Q: What does r²SCAN+rVV10 give for Cs2HgO2(001)/Mg2Ge(110)?
A: The ideal work of separation (W_sep) is 0.231 J/m2, the shortest nearest-neighbour distance across the interface is 3.77 Å and the interfacial dipole energy is -0.905 eV.

Q: What does r²SCAN+rVV10 give for Ba3V2O8(0001)/CaF2(111)?
A: The ideal work of separation (W_sep) is 0.36 J/m2, the shortest nearest-neighbour distance across the interface is 2.46 Å and the interfacial dipole energy is -1.50 eV.

Q: What does r²SCAN+rVV10 give for R3m ZrCl2(0001) on P-62m SrP(10-10)?
A: The ideal work of separation (W_sep) is 0.40 J/m2, the shortest nearest-neighbour distance across the interface is 3.04 Å and the interfacial dipole energy is 0.98 eV.

Task: estimate the r²SCAN+rVV10 result for Cu(111) on TiSi(001) (FeB type) (remark: this method failed its lab check).
Answer: separation work 2.96 J/m2, work of adhesion (capped at twice the metal surface energy) 2.96 J/m2 and equilibrium wetting angle θeq 54 deg

Task: estimate the r²SCAN+rVV10 result for Na(110)/ZrH2(101), lattice match 2.
Answer: ideal work of separation (W_sep) 0.859 J/m2, shortest nearest-neighbour distance across the interface 2.31 Å and ΔΦ (film relative to the substrate) -0.896 eV

Q: What does r²SCAN+rVV10 give for Fd-3m ZrW2(100) on P4/mmm TiAlN2(001) [rock salt (100)]?
A: The ideal work of separation (W_sep) is 3.39 J/m2, the shortest nearest-neighbour distance across the interface is 2.15 Å and the ΔΦ (film relative to the substrate) is 2.52 eV.

Task: estimate the r²SCAN+rVV10 result for Pd(111) on LiNbO3(11−20) (lithium niobate type) (remark: this method failed a lab check: a work of adhesion's change between two substrates).
Answer: separation work 1.07 J/m2, work of adhesion (capped at twice the metal surface energy) 1.07 J/m2 and equilibrium wetting angle θeq 116 deg

Q: What does r²SCAN+rVV10 give for MgAsSe3 (2L) (remark: this method failed a lab check: work of separation)?
A: The work of adhesion (Wad) is 0.247 J/m2.

Q: What does r²SCAN+rVV10 give for Hf5Ge3(10-10)/Al5C3N(0001) (remark: this method failed a lab check: work of separation)?
A: The ideal work of separation (W_sep) is 1.86 J/m2.

Q: What does r²SCAN+rVV10 give for AlNbO4(001)/ZnO(10-10)?
A: The ideal work of separation (W_sep) is 1.11 J/m2, the shortest nearest-neighbour distance across the interface is 1.87 Å and the interfacial dipole energy is -0.428 eV.

Q: What does r²SCAN+rVV10 give for BaS(100)/BeAl2O4(010)?
A: The ideal work of separation (W_sep) is 1.28 J/m2, the shortest nearest-neighbour distance across the interface is 2.26 Å and the interfacial dipole energy is -1.11 eV.

Q: What does r²SCAN+rVV10 give for In(110)/InSe(0001) (P63/mmc) (remark: this method failed a lab check: work of separation)?
A: The ideal work of separation (W_sep) is 0.321 J/m2.

Task: estimate the r²SCAN+rVV10 result for K2S(110)/As2Se3(010).
Answer: ideal work of separation (W_sep) 0.398 J/m2, shortest nearest-neighbour distance across the interface 2.32 Å and interfacial dipole energy -1.61 eV

Q: What does r²SCAN+rVV10 give for TiN(100)/Cr2AlC(10-10)?
A: The ideal work of separation (W_sep) is 1.26 J/m2, the shortest nearest-neighbour distance across the interface is 1.94 Å and the ΔΦ (film relative to the substrate) is -1.63 eV.

Q: What does r²SCAN+rVV10 give for MoO3(100)/MgO2H2(0001)?
A: The ideal work of separation (W_sep) is 0.31 J/m2, the shortest nearest-neighbour distance across the interface is 2.18 Å and the interfacial dipole energy is 2.53 eV.

Task: estimate the r²SCAN+rVV10 result for P63/mmc Co(0001) on Pm-3m LuMg(110).
Answer: ideal work of separation (W_sep) 3.47 J/m2, shortest nearest-neighbour distance across the interface 2.50 Å and ΔΦ (film relative to the substrate) 1.13 eV

Task: estimate the r²SCAN+rVV10 result for Pm-3m NiAl(110) on R-3m Sb(01-15), fit 3.
Answer: ideal work of separation (W_sep) 1.20 J/m2, shortest nearest-neighbour distance across the interface 2.53 Å and ΔΦ (film relative to the substrate) 0.723 eV

Task: estimate the r²SCAN+rVV10 result for I-42d CuPN2(100) on P63/mmc WSe2(0001).
Answer: ideal work of separation (W_sep) 0.122 J/m2, shortest nearest-neighbour distance across the interface 2.83 Å and interfacial dipole energy -0.122 eV

Task: estimate the r²SCAN+rVV10 result for BaZrN2(001)/SrIn2P2(0001).
Answer: ideal work of separation (W_sep) 0.65 J/m2, shortest nearest-neighbour distance across the interface 2.17 Å and interfacial dipole energy -2.14 eV

Task: estimate the r²SCAN+rVV10 result for cubic ZnS(110)/PbSe(110).
Answer: ideal work of separation (W_sep) 0.365 J/m2, shortest nearest-neighbour distance across the interface 2.51 Å and interfacial dipole energy 0.924 eV

Q: What does r²SCAN+rVV10 give for InSb(110)/InOF(011)?
A: The ideal work of separation (W_sep) is 0.720 J/m2, the shortest nearest-neighbour distance across the interface is 2.13 Å and the interfacial dipole energy is -0.254 eV.

Task: estimate the r²SCAN+rVV10 result for ScAl3(100)/monoclinic Al2O3(100) (remark: this method failed a lab check: work of separation).
Answer: ideal work of separation (W_sep) 0.76 J/m2

Q: What does r²SCAN+rVV10 give for Na(100)/CuGaO2(01-12) (remark: this method failed a lab check: work of separation)?
A: The ideal work of separation (W_sep) is 0.64 J/m2.

Task: estimate the r²SCAN+rVV10 result for MgAu(111)/PtCoO2(0001), lattice match 2.
Answer: ideal work of separation (W_sep) 3.94 J/m2, shortest nearest-neighbour distance across the interface 2.46 Å and ΔΦ (film relative to the substrate) -1.72 eV

Task: estimate the r²SCAN+rVV10 result for YPO4(100)/TbVO4(100).
Answer: ideal work of separation (W_sep) 1.81 J/m2, shortest nearest-neighbour distance across the interface 2.24 Å and interfacial dipole energy 0.0466 eV

Task: estimate the r²SCAN+rVV10 result for Fm-3m Co2FeAl(110) on R-3m Ba3As2O8(01-12) (remark: this method failed a lab check: work of separation).
Answer: ideal work of separation (W_sep) 0.594 J/m2

Q: What does r²SCAN+rVV10 give for CuAu3(100)/AgInTe2(001) (remark: this method failed a lab check: work of separation)?
A: The ideal work of separation (W_sep) is 1.78 J/m2.

Task: estimate the r²SCAN+rVV10 result for Li2CN2(101)/TiO2(101) (P42/mnm).
Answer: ideal work of separation (W_sep) 0.939 J/m2, shortest nearest-neighbour distance across the interface 1.86 Å and interfacial dipole energy -1.62 eV

Q: What does r²SCAN+rVV10 give for Nb2Se9(010)/rhombohedral MoS2(0001)?
A: The ideal work of separation (W_sep) is 0.23 J/m2, the shortest nearest-neighbour distance across the interface is 3.27 Å and the interfacial dipole energy is -0.10 eV.

Q: What does r²SCAN+rVV10 give for MgNb2O6(100)/HfO2(011) (Pbca)?
A: The ideal work of separation (W_sep) is 2.29 J/m2, the shortest nearest-neighbour distance across the interface is 1.95 Å and the interfacial dipole energy is -1.52 eV.

Task: estimate the r²SCAN+rVV10 result for TiN(001) on Pb-ended PbTiO3(100) (tetragonal perovskite type) (remark: this method failed its lab check).
Answer: separation work 0.60 J/m2, work of adhesion (capped at twice the metal surface energy) 0.60 J/m2 and equilibrium wetting angle θeq 131 deg

Task: estimate the r²SCAN+rVV10 result for W(110) on ZrO2(001) (baddeleyite structure) (remark: this method failed a lab check: a work of adhesion's change between two substrates).
Answer: separation work 2.28 J/m2, work of adhesion (capped at twice the metal surface energy) 2.28 J/m2 and equilibrium wetting angle θeq 115 deg